Simulation summary

Crystal	Symmetry	Functional	vib. entropy (50 K) [J/(mol K)]	vib. entropy (100 K) [J/(mol K)]	vib. entropy (200 K) [J/(mol K)]	vib. entropy (298 K) [J/(mol K)]	vib. entropy (600 K) [J/(mol K)]	vib. entropy (1000 K) [J/(mol K)]
barium niobium vanadium oxide (BaNbVO6)	#143	r²SCAN	21.6	60.3	134.1	194.4	327.6	436.5
magnesium aluminum oxide (Mg3Al14O24)	#8	r²SCAN	8	49	242	463	1021	1505
cesium sodium scandium phosphide (Cs2NaScP2)	#72	r2SCAN+rVV10	40.8	96.6	178.2	232.8	334.2	409.8
Ba3ZnTa2O9	P-3m1	r²SCAN	30	106	252	366	598	783